DFT results

V (110)/SiC (110) (zinc blende type)
functional: r²SCAN+rVV10 with HSE06 band edges
n-type SBH: 0.42 eV

film of hexagonal NbN (10$\bar{1}$0) on wurtzite-derived Mg$_2$PN$_3$ (100)
functional: r²SCAN+rVV10 with HSE06 band edges
remark: this method failed a lab check: a barrier's change between two metals on one substrate
n-type SBH: 4.38 eV
p-type SBH: 0.77 eV

amorphous Ti$_{0.9}$Ga$_{0.1}$O$_{1.95}$/4H-SiC stack
functional: r²SCAN with hybrid band edges
remark: a learned potential made the glass; this method failed a lab check: barrier for electrons
conduction band offset E$_c$(Ti$_{0.9}$Ga$_{0.1}$O$_{1.95}$) − E$_c$(4H-SiC): -0.329 eV

TiTe/β-Ga$_2$O$_3$ (001) interface
functional: r²SCAN with HSE06 band edges
remark: this method failed its lab check
n-type SBH: -0.07 eV
p-type SBH: 4.26 eV

Fm-3m Co2MnSn(100) on Ima2 Ba2In2O5(100)
functional: r²SCAN+rVV10 with HSE06 band edges
remark: this method failed a lab check: a barrier's change between two metals on one substrate
n-type SBH: 0.305 eV
p-type SBH: 1.87 eV

film of tetragonal Hf$_3$Ge (100) on orthorhombic SrBi$_2$Ta$_2$O$_9$ (100)
functional: r²SCAN+rVV10 with HSE06 band edges
remark: this method failed a lab check: a barrier's change between two metals on one substrate
n-type SBH: 0.33 eV
p-type SBH: 3.40 eV

Pm-3m Sr3SnO(100) on Pnma GeSe(001)
functional: r²SCAN+rVV10 with HSE06 band edges
remark: this method failed a lab check: a barrier's change between two metals on one substrate
n-type SBH: 1.11 eV
p-type SBH: 0.219 eV

NiAl on GaAs(001)
functional: r²SCAN with HSE06 band edges
remark: this method failed a lab check: a barrier's change between two contacts on one III–V crystal; this method failed a lab check: a barrier's change between two nitrides or other such compounds on Si or Ge
n-type SBH: 0.79 eV
p-type SBH: 0.44 eV
experimental value: NiAl on GaAs: Schottky barrier for electrons = 0.73 eV (n-type)